Simulation summary

Formula	Space group	Method	Result
IrAg2CsCl8	P-1, triclinic	r2SCAN+rVV10	electric field gradient (EFG) Vzz at cesium nuclei 5.81 ×10²¹ V/m²; quadrupole asymmetry parameter for cesium 0.58; magnitude of e²qQ/h at the Cs site 0.482 MHz; maximum cesium nuclear quadrupole resonance (NQR) frequency 0.100 MHz
PdMgSr3O6	R-3c, rhombohedral	r²SCAN	electric field gradient (EFG) Vzz at strontium nuclei 4.35 ×10²¹ V/m²; quadrupole asymmetry parameter for strontium 0.43; magnitude of e²qQ/h at the Sr site 32.0 MHz; maximum strontium nuclear quadrupole resonance (NQR) frequency 5.26 MHz; electric field gradient (EFG) Vzz at magnesium nuclei -1.25 ×10²¹ V/m²; quadrupole asymmetry parameter for magnesium 0.00
KTlS	P21/m	r2SCAN+rVV10	electric field gradient (EFG) Vzz at potassium nuclei -0.92 ×10²¹ V/m²; quadrupole asymmetry parameter for potassium 0.58; magnitude of e²qQ/h at the K site 1.34 MHz; maximum potassium nuclear quadrupole resonance (NQR) frequency 0.708 MHz; electric field gradient (EFG) Vzz at thallium nuclei -17.1 ×10²¹ V/m²; quadrupole asymmetry parameter for thallium 0.13
AuAg2La5	I4/mcm, tetragonal	r²SCAN	electric field gradient (EFG) Vzz at silver nuclei 11.2 ×10²¹ V/m²; quadrupole asymmetry parameter for silver 0.58
Rh2Ni4Co3	C2/m, monoclinic	r²SCAN	electric field gradient (EFG) Vzz at rhodium nuclei -1.57 ×10²¹ V/m²; quadrupole asymmetry parameter for rhodium 0.48
Au3YCa2	Cmmm, orthorhombic	r²SCAN	electric field gradient (EFG) Vzz at calcium nuclei 0.46 ×10²¹ V/m²; quadrupole asymmetry parameter for calcium 0.54; magnitude of e²qQ/h at the Ca site 0.456 MHz; maximum calcium nuclear quadrupole resonance (NQR) frequency 0.095 MHz; electric field gradient (EFG) Vzz at yttrium nuclei -1.76 ×10²¹ V/m²; quadrupole asymmetry parameter for yttrium 0.38
BiAu3	P63/mmc, hexagonal	r²SCAN	electric field gradient (EFG) Vzz at bismuth nuclei -20.3 ×10²¹ V/m²; quadrupole asymmetry parameter for bismuth 0.00; magnitude of e²qQ/h at the Bi site 207 MHz; maximum bismuth nuclear quadrupole resonance (NQR) frequency 34.5 MHz
SrZnGa3	I-4m2	r²SCAN	electric field gradient (EFG) Vzz at strontium nuclei 2.26 ×10²¹ V/m²; quadrupole asymmetry parameter for strontium 0.00; magnitude of e²qQ/h at the Sr site 16.7 MHz; maximum strontium nuclear quadrupole resonance (NQR) frequency 2.78 MHz; electric field gradient (EFG) Vzz at zinc nuclei -4.29 ×10²¹ V/m²; quadrupole asymmetry parameter for zinc 0.00
Ni2Eu	Fd-3m, cubic	r²SCAN	electric field gradient (EFG) Vzz at europium nuclei 0.00 ×10²¹ V/m²; electric field gradient (EFG) Vzz at nickel nuclei -2.62 ×10²¹ V/m²; quadrupole asymmetry parameter for nickel 0.00; magnitude of e²qQ/h at the Ni site 10.3 MHz; maximum nickel nuclear quadrupole resonance (NQR) frequency 5.13 MHz
weberite-type TaSm3O7	Cmcm, orthorhombic	r²SCAN	electric field gradient (EFG) Vzz at tantalum nuclei 30.7 ×10²¹ V/m²; quadrupole asymmetry parameter for tantalum 0.44; magnitude of e²qQ/h at the Ta site 2356 MHz; maximum tantalum nuclear quadrupole resonance (NQR) frequency 495 MHz
Cr6YSi6	Amm2, orthorhombic	r²SCAN	electric field gradient (EFG) Vzz at yttrium nuclei 1.61 ×10²¹ V/m²; quadrupole asymmetry parameter for yttrium 0.39
SrCa2GeN	P4/mmm	r²SCAN	electric field gradient (EFG) Vzz at strontium nuclei -15.1 ×10²¹ V/m²; quadrupole asymmetry parameter for strontium 0.00; magnitude of e²qQ/h at the Sr site 111 MHz; maximum strontium nuclear quadrupole resonance (NQR) frequency 18.6 MHz; electric field gradient (EFG) Vzz at calcium nuclei -10.1 ×10²¹ V/m²; quadrupole asymmetry parameter for calcium 0.04
In2HgNa2Cl6	C2/m, monoclinic	r2SCAN+rVV10	electric field gradient (EFG) Vzz at sodium nuclei -0.61 ×10²¹ V/m²; quadrupole asymmetry parameter for sodium 0.58; magnitude of e²qQ/h at the Na site 1.52 MHz; maximum sodium nuclear quadrupole resonance (NQR) frequency 0.803 MHz; electric field gradient (EFG) Vzz at indium nuclei -16.6 ×10²¹ V/m²; quadrupole asymmetry parameter for indium 0.05
LiSnCO7P	P21/m, monoclinic	r²SCAN	electric field gradient (EFG) Vzz at carbon nuclei 2.62 ×10²¹ V/m²; quadrupole asymmetry parameter for carbon 0.72; electric field gradient (EFG) Vzz at phosphorus nuclei -0.38 ×10²¹ V/m²; quadrupole asymmetry parameter for phosphorus 0.97
Pt7ZrSi2	I4/mmm, tetragonal	r²SCAN	electric field gradient (EFG) Vzz at zirconium nuclei -0.69 ×10²¹ V/m²; quadrupole asymmetry parameter for zirconium 0.00; magnitude of e²qQ/h at the Zr site 2.95 MHz; maximum zirconium nuclear quadrupole resonance (NQR) frequency 0.884 MHz; quadrupole asymmetry parameter for silicon 0.00
ThInCsCl6	P-31c, trigonal	r2SCAN+rVV10	electric field gradient (EFG) Vzz at cesium nuclei 4.33 ×10²¹ V/m²; quadrupole asymmetry parameter for cesium 0.00; magnitude of e²qQ/h at the Cs site 0.359 MHz; maximum cesium nuclear quadrupole resonance (NQR) frequency 0.077 MHz; electric field gradient (EFG) Vzz at indium nuclei 1.76 ×10²¹ V/m²; quadrupole asymmetry parameter for indium 0.00
TiZr2Mg	P4/mmm, tetragonal	r²SCAN	electric field gradient (EFG) Vzz at magnesium nuclei -1.65 ×10²¹ V/m²; quadrupole asymmetry parameter for magnesium 0.00; magnitude of e²qQ/h at the Mg site 7.92 MHz; maximum magnesium nuclear quadrupole resonance (NQR) frequency 2.38 MHz; electric field gradient (EFG) Vzz at zirconium nuclei -3.88 ×10²¹ V/m²; quadrupole asymmetry parameter for zirconium 0.00
VSnTlI6	P312, trigonal	r2SCAN+U+rVV10	electric field gradient (EFG) Vzz at thallium nuclei -2.51 ×10²¹ V/m²; quadrupole asymmetry parameter for thallium 0.00; electric field gradient (EFG) Vzz at tin nuclei 1.04 ×10²¹ V/m²; quadrupole asymmetry parameter for tin 0.00; electric field gradient (EFG) Vzz at vanadium nuclei 0.054 ×10²¹ V/m²; quadrupole asymmetry parameter for vanadium 0.00
Cs2ZnBiH	P21/m	r2SCAN+rVV10	electric field gradient (EFG) Vzz at zinc nuclei 14.7 ×10²¹ V/m²; quadrupole asymmetry parameter for zinc 0.17; magnitude of e²qQ/h at the Zn site 43.3 MHz; maximum zinc nuclear quadrupole resonance (NQR) frequency 12.9 MHz; electric field gradient (EFG) Vzz at bismuth nuclei 28.3 ×10²¹ V/m²; quadrupole asymmetry parameter for bismuth 0.55
Fe2ZnBa2F14	Pc, monoclinic	r2SCAN+U	electric field gradient (EFG) Vzz at zinc nuclei 1.76 ×10²¹ V/m²; quadrupole asymmetry parameter for zinc 0.96; magnitude of e²qQ/h at the Zn site 5.20 MHz; maximum zinc nuclear quadrupole resonance (NQR) frequency 1.38 MHz
BiCa2KCl8	P2/m, monoclinic	r2SCAN+rVV10	electric field gradient (EFG) Vzz at potassium nuclei 1.08 ×10²¹ V/m²; quadrupole asymmetry parameter for potassium 0.99; magnitude of e²qQ/h at the K site 1.58 MHz; maximum potassium nuclear quadrupole resonance (NQR) frequency 0.910 MHz; electric field gradient (EFG) Vzz at calcium nuclei 1.11 ×10²¹ V/m²; quadrupole asymmetry parameter for calcium 0.91
CdHgSrF6	P-31c, trigonal	r²SCAN	electric field gradient (EFG) Vzz at fluorine nuclei -6.10 ×10²¹ V/m²; quadrupole asymmetry parameter for fluorine 0.47
Np3GaNa3S8	R-3m, rhombohedral	r²SCAN	electric field gradient (EFG) Vzz at sodium nuclei -0.34 ×10²¹ V/m²; quadrupole asymmetry parameter for sodium 0.28; magnitude of e²qQ/h at the Na site 0.864 MHz; maximum sodium nuclear quadrupole resonance (NQR) frequency 0.438 MHz; electric field gradient (EFG) Vzz at gallium nuclei -0.62 ×10²¹ V/m²; quadrupole asymmetry parameter for gallium 0.00
ordered Ni3Ga0.75Al0.25	P4/mmm, tetragonal	r²SCAN	electric field gradient (EFG) Vzz at aluminum nuclei -0.08 ×10²¹ V/m²; quadrupole asymmetry parameter for aluminum 0.00; magnitude of e²qQ/h at the Al site 0.268 MHz; maximum aluminum nuclear quadrupole resonance (NQR) frequency 0.080 MHz